Computed values

formula  symmetry  case  method  remark  result
bixbyite Y$_2$O$_3$  -  O diffusion via vacancies, q=+2  r²SCAN  not checked against measurements  energy barrier of the second-shortest elementary jump (2.93 Å) 1.15 eV
hexagonal La$_2$O$_3$  -  migration of the $\mathrm{Ge_{La}}$–$\mathrm{V_{La}}$ pair, q=-2  RPA+ on r2SCAN's orbitals  The lowest form's or the saddle's largest moves, in the smaller cell and then in HSE06, add up to over 0.8 Å, so HSE06's value is less sure; this method missed its lab check  (0 0 1) in-plane migration barrier 2.21 eV
bixbyite Sc$_2$O$_3$  -  diffusion of interstitial W, q=+2, unpaired electrons: 2  HSE06  -  3D migration barrier 2.79 eV
4H-SiC  -  diffusion of interstitial Co, q=+1, unpaired electrons: 2  HSE06  -  energy barrier for migration within the (0 0 1) plane 2.21 eV
AlN  -  migration of the $\mathrm{In_{Al}}$–$\mathrm{V_{Al}}$ pair, q=-3  r²SCAN  -  energy barrier for migration within the (0 0 1) plane 2.42 eV; highest TS energy among impurity hops 1.10 eV; migration barrier ΔE$_m$ in all three dimensions (upper limit) 2.72 eV
fluorite-type CaF$_2$  -  diffusion of interstitial Ar, q=0  HSE06  -  3D migration barrier 1.01 eV
ordered crystalline ZnGaInO$_4$  -  diffusion of interstitial Fe, q=+3, unpaired electrons: 5  RPA+ on r2SCAN's orbitals  this method missed its lab check  migration barrier along [0 1 0] 1.10 eV
monoclinic HfO$_2$  -  diffusion of interstitial Sn, q=0  HSE06  -  migration barrier along [1 0 1] 2.12 eV
SiGe  -  Li migration by the interstitial mechanism, ordered zinc-blende, charge +1  CCSD(T) embedded in RPA+  The region's orbitals weren't clearly set apart from the rest in both structures, so the two regions may not be alike; The program warned of embedding_orbital_count_uncertain  3D migration barrier 0.59 eV
Nb$_4$BaO$_6$  #123  O diffusion via vacancies, path: the easiest  r2SCAN on a learned potential's paths  -  diffusion barrier 2.21 eV
monoclinic ZrO$_2$  -  diffusion of interstitial Ca, q=+2  r²SCAN  -  energy barrier for migration within the ($\bar{1}$ 0 2) plane 2.18 eV; migration barrier ΔE$_m$ in all three dimensions (upper limit) 2.42 eV
Cu  Fm-3m  Ta migration by the vacancy mechanism, fcc, on Cu's site, paired with a vacancy of Cu  r²SCAN  -  3D migration barrier 0.76 eV; highest TS energy among impurity hops 0.76 eV; activation energy for diffusion (E$_a$) 1.89 eV; formation energy of a vacancy 1.18 eV; dopant–vacancy binding energy (positive for a bound pair) 0.05 eV
ZnO  -  S migration by the interstitial mechanism, wurtzite, charge 0  HSE06  this method missed its lab check  3D migration barrier 0.82 eV
InP  -  diffusion of interstitial Zr, q=+4  HSE06  -  3D migration barrier 2.50 eV
GaP  -  Ti migration by the interstitial mechanism, zinc-blende, charge +1, unpaired electrons: 3  r²SCAN  -  3D migration barrier 1.77 eV
α-quartz SiO$_2$  -  diffusion of interstitial P, q=-1  r²SCAN  -  migration barrier along [0 0 1] 1.36 eV; migration barrier ΔE$_m$ in all three dimensions (upper limit) 1.82 eV
bulk 2H-MoS$_2$  -  diffusion of interstitial Fe, q=+1, unpaired electrons: 3  HSE06  -  energy barrier for migration within the (0 0 1) plane 0.39 eV
Ga$_2$Ti$_5$C$_3$  #166  Ti diffusion via vacancies, path: the easiest  r2SCAN on a learned potential's paths  -  diffusion barrier 3.17 eV
corundum Al$_2$O$_3$  -  diffusion of interstitial N, q=+3  HSE06  r2SCAN's barrier changed by +0.36 eV from the smaller supercell to the larger, so it may not be converged in the cell's size  3D migration barrier 3.31 eV
bulk 2H-WSe$_2$  -  migration of the $\mathrm{O_{Se}}$–$\mathrm{V_{Se}}$ pair, q=0  r²SCAN  -  energy barrier for migration within the (0 0 1) plane 3.49 eV; highest TS energy among impurity hops 3.49 eV
PbSn3Te4  Pm-3m  Te migration by the interstitial mechanism, path: the easiest  r2SCAN+rVV10 on a learned potential's paths  -  diffusion barrier 0.03 eV
ZnTe  -  Zn diffusion via vacancies, ion charge: 2, path: the easiest  r2SCAN+rVV10 on a learned potential's paths  -  diffusion barrier 1.31 eV
bixbyite In$_2$O$_3$  -  diffusion of interstitial Mn, q=+2, unpaired electrons: 5  CCSD(T) embedded in RPA+  this method missed its lab check  3D migration barrier 0.96 eV
WGdRaKO$_6$  #216  O diffusion via vacancies, ion charge: -2, path: the easiest  HSE06 on a learned potential's paths  -  diffusion barrier 1.39 eV